formula & symmetry & case & functional & surface ionization energy (HSE06) [eV] & surface electron affinity (EA) from the HSE06 hybrid functional [eV] \\
\hline
tetragonal BeTe2Zn(110) surface & #122 & atoms: as cut & HSE06, as a correction to r2SCAN+rVV10 & 5.21 & 2.53 \\